Computed values

At the r²SCAN level, Fe₅Be₅GaSi₄ (space group I4) shows a magnetic moment of 0.00 μB/formula unit.
According to r²SCAN+U, Rb₂Mn₃F₁₂ (space group R-3m) (remark: the magnetic order is undecided) has a magnetic moment of 11.00 μB/formula unit.
At the r²SCAN level, Sc2TaReC4 (space group P63/mmc) shows a magnetic moment of 0.00 μB/formula unit.
At the r²SCAN level, K5Co2FeO6 (space group I-42d) (remark: another spin order may be lower) shows a magnetic moment of 1.01 μB/formula unit.
At the r²SCAN level, Y₄Ga₃Sn (space group Imm2) (remark: the magnetic order is undecided) shows a magnetic moment of 0.2 μB/formula unit.
According to r²SCAN, PaPtGe (space group P3m1) has a magnetic moment of 0.00 μB/formula unit.
At the HSE level, CoF2 (space group P42/mnm) (remark: in its own antiferromagnetic order) shows a magnetic moment of 0.00 μB/formula unit.
According to r²SCAN, Y₃CBi (space group Pm-3m) has a magnetic moment of 0.00 μB/formula unit.
At the r²SCAN+rVV10 level, InGaTe₅ (space group I-4) shows a magnetic moment of 0.00 μB/formula unit.
According to mBEEF, Ba₂ScRuO₆ (space group Fm-3m) (remark: not the ground state) has a magnetic moment of 3.0 μB/formula unit.
According to r²SCAN, LuIrAl₄GeSi (space group R3m) has a magnetic moment of 0.00 μB/formula unit.
At the r²SCAN+rVV10 level, AgNbMoS₄ (space group Cmcm) shows a magnetic moment of 0.00 μB/formula unit.
At the r²SCAN level, Mo8NiP3 (space group P1) shows a magnetic moment of 0.00 μB/formula unit.
At the BLYP level, marcasite-type FeSe₂ (space group Pnnm) shows a magnetic moment of 0.00 μB/formula unit.
At the vdW-DF level, CoNiSn (space group P3m1) (remark: another spin order may be lower) shows a magnetic moment of 0.60 μB/formula unit.
According to r²SCAN, ThAl₃ (space group Pm-3m) has a magnetic moment of 0.00 μB/formula unit.
At the DFT-LDA level, Mn₂CdSi (space group P4/mmm) (remark: another spin order may be lower) shows a magnetic moment of 4.30 μB/formula unit.
At the GGA-PBE level, LiMn₂CrO₆ (space group R3) shows a magnetic moment of 0.00 μB/formula unit.
According to r²SCAN, Co3Ni2Ir (space group Amm2) has a magnetic moment of 7.91 μB/formula unit.
At the vdW-DF-cx level, SrSn₂As₂ (space group R-3m) shows a magnetic moment of 0.00 μB/formula unit.
At the r²SCAN level, ZrFe₆Sn₆ (space group P6/mmm) shows a magnetic moment of 0.00 μB/formula unit.
According to r²SCAN+rVV10, LiB2PS2 (space group I-4m2) has a magnetic moment of 0.00 μB/formula unit.
According to GGA-PBEsol, Ta₂W₂Co (space group I4/mmm) (remark: not the ground state) has a magnetic moment of 0.72 μB/formula unit.
According to r²SCAN+rVV10, LaMg₃Ag₂ (space group P6/mmm) has a magnetic moment of 0.00 μB/formula unit.